Calculated properties

Ca2ZrO4 (space group Pbam), point defect Ca(Zr), in the growth environment that most promotes this defect / r2SCAN with HSE06 band edges (remark: further charges may be stable) / formation energy with Fermi level in mid gap: 0.09 eV
Mg2Pt9Cu (space group P4/mmm) / r²SCAN / states at the Fermi level: 0.85 per eV per atom
barite-type RbClO4 / r²SCAN / elastic constant (C11): 28.5 GPa / elastic constant (C12): 19.3 GPa / elastic constant (C13): 8.7 GPa / elastic constant (C22): 27.0 GPa / elastic constant (C23): 9.5 GPa / elastic constant (C33): 35.8 GPa
Al3TaN4 (space group P6_3mc) / r²SCAN / volume: 10.5 Å³ per atom
Hf2NbAg (space group P4/mmm) / r²SCAN / quadrupole coupling size (Nb): 83.1 MHz / highest NQR line (Nb): 13.8 MHz / field gradient Vzz (Ag): -9.49 ×10²¹ V/m² / field gradient's asymmetry (Ag): 0.00
BaIn2O4 (space group P2_1/m), point defect F(O), 2e site (0.04, 0.25, 0.69) / HSE06 / transition level above valence band (+1/0): 3.67 eV / transition level below conduction band (+1/0): 0.03 eV
Rh8Pt2Sn (space group C2/m) / HSE06 / calculated band gap: 0.00 eV
SrCa2O3 (space group P-3m1) / HSE06 with spin-orbit coupling where it matters, over all directions / mean electron mass: 0.55 electron masses